compound	space group	method	cell volume V (hexagonal axes, Z = 3) [Å³]
SnTiN2	R-3m	PET-OMAD-S (machine-learned potential)	144.7